Simulation summary

| formula | space group | case | theory | energy of formation [eV] |
|---|---|---|---|---|
| Ba2Mg2Sb2O | P63/mmc | neutral Sb vacancy, 42-atom cell, from the pure elements | r2SCAN | 3.9 |
| cubic InCr4CoSe8 | No. 216 | Cu_i^0 center, 28-atom supercell, elemental reference states | PBEsol | 0.9 |
| monoclinic elemental silicon | No. 12 | O_i^0 center, 54-atom supercell, elemental reference states | MACE-MPA-0 (machine-learned potential) | -3.3 |
| HfGe | Fm-3m | neutral Hf vacancy, 32-atom cell, Ge-rich | PBEsol | 2.5 |